First-principles data

Formula  Symmetry  Functional  Remark  Result
rhombohedral Ca1 F6 Re1  R-3  DFT-LDA  other calculations of this phase find no net moment  net magnetic moment 3.00 μB per formula unit
monoclinic Ag6 Au1 Co1 In4  Cm  r2SCAN meta-GGA  another spin order may be lower  total spin moment per formula unit 1.60 μB
tetragonal Hf1 Si1 Ta1  P4/nmm  r2SCAN meta-GGA  -  total spin moment 0.00 μB per formula unit
Cr3Rh7  C2/m  r2SCAN meta-GGA  -  net magnetic moment 0.00 μB per formula unit
triclinic Cs1 Li2 O4 Ti1 Tl1  P1  r2SCAN+rVV10  -  total magnetic moment per formula unit 0.00 Bohr magnetons
monoclinic Al1 H3 Mo3 N8 O1 Si2  Cm  r2SCAN+rVV10  -  total magnetic moment per formula unit 0.00 Bohr magnetons
orthorhombic Cd1 Sb4 Zn1  P212121  r2SCAN+rVV10  -  magnetic moment 0.00 μB/formula unit
tetragonal Fe1 Mg1 Pd6  P4/mmm  HSE06 hybrid DFT  -  total spin moment 4.91 μB per formula unit